| compound | symmetry | functional | result |
|---|---|---|---|
| MgZn2N2 | P-3m1 | HSE06 | calculated E<sub>g</sub>^dir 1.46 eV; mass density 5.56 g/cc |
| HfO(C4O4) | P4/m | r2SCAN+rVV10 | E<sub>form</sub> -1.4 eV/atom |